{"compound": "Mg3H4O", "space_group": "Cmcm, No. 63", "method": "r2SCAN+rVV10", "conventional cell volume [Å³]": 351.4, "number of atoms in the cell": 32, "volume per atom [Å³]": 10.98}